Computed values

Q: What does r2SCAN give for Na3Ca2TaS6 in C2/m?
A: The Ta 5d orbital occupancy per atom is 3.4, the S 3p orbital occupancy per atom is 5.1 and the band center ε_3p − E_VBM of occupied S states is -1.70 eV.

Q: What does r2SCAN+rVV10 give for Hf2PS2 in R-3m?
A: The interband contribution to ε_2 at 3 eV is 5.6 and the interband contribution to ε_2 at 5 eV is 9.2.

Q: What does vdW-DF3-opt1 give for YIr2Al3 in P6/mmm?
A: The volume per atom is 17.0 Å³/atom.

Task: estimate the r2SCAN+U shifted to the HSE06 gap result for double perovskite Ba2MnWO6 in Fm-3m.
Answer: direct-transition absorption onset at α = 10 × 10⁴ cm⁻¹ 4.77 eV, optical absorption coefficient for vertical transitions at a wavelength of 589 nm 0.00 per μm and photovoltaic efficiency limit of a 0.5 μm film from direct optical transitions 1.4 %

Task: estimate the r2SCAN+rVV10 result for TiSeS in R3m.
Answer: K_0 36 GPa

Task: estimate the r2SCAN+rVV10 result for C8H20Cl2CoN4O4 in P-1.
Answer: hole band mass in a direction inclined at 22° to [001] 35 mₑ

Q: What does r2SCAN+rVV10 give for K2ThBr6 in P21/c?
A: The E above hull is 0.0 meV atom⁻¹, the atomisation energy per atom is 3.90 eV atom⁻¹, the mass per unit volume is 4.10 g/cm³ and the ΔE_f with SOC is -1.997 eV atom⁻¹.

Task: estimate the r2SCAN result for the (021) surface of VNi2P3 in Pnma (no spin).
Answer: WF 5.05 eV